Calculated properties

Task: estimate the DFT (PBEsol) result for SrLa2TiO6 (C2/m).
Answer: cell volume V 285.7 Å³ and number of atoms in the cell 20

Task: estimate the DFT (PBE) result for SiGe7 (P-43m).
Answer: cell volume V 187.3 Å³ and number of formula units Z 1

Q: What does DFT (PBEsol) give for HfTaVC2 (R3m)?
A: The cell volume V (hexagonal axes, 15 atoms) is 183.6 Å³ and the volume per atom is 12.24 Å³.

Task: estimate the DFT (PBEsol) result for Na2TaBiO6 (R3).
Answer: cell volume V (hexagonal axes, 30 atoms) 373.6 Å³